First-principles data

## rubidium dysprosium yttrium selenide (Rb3DyY2Se6) in C2/m
r²SCAN+rVV10 results
remark: 4f levels left out
distance to the convex hull: 0.0 meV per atom
theoretical density: 4.92 g/cc

## BiTl2AsTe4 in P2/m
r²SCAN+rVV10 results
electron band mass: 0.14 m₀

## C15H20ClNO3 in P-1
HSE06 hybrid DFT results
calculated minimum direct energy gap: 4.70 eV
calculated E_gap with SO coupling: 4.68 eV

## TlCrBr4 in C2/c
r²SCAN+U+rVV10 results
electron density-of-states effective mass: 3.1 m₀
effective density of states in the conduction band at 300 K: 1.4e+20 per cm³
energy separation to the next conduction band of the same spin: 0.04 eV
exchange splitting between the conduction band minima of the two spin channels: 1.44 eV
m_h*: 1.2 m₀
hole density-of-states effective mass: 3.1 m₀

## Ga3BNAs3 in Cm
GGA-PBEsol results
formation energy from the elements: -0.1 eV per atom

## Ba2Zn2SiSn in P-6m2
MACE-MPA-0 (machine-learned potential) results
remark: without LO-TO splitting
ω_max(Γ): 189 1/cm

## TaPtSi in P63mc
GGA-PBEsol results
remark: without LO-TO splitting
ω_max(Γ): 344 1/cm

## KCuTiS3 in P21/m
r2SCAN meta-GGA results
⟨q_Bader⟩(K): 0.83 e
⟨q_Bader⟩(Cu): 0.46 e
⟨q_Bader⟩(Ti): 1.86 e
⟨q_Bader⟩(S): -1.05 e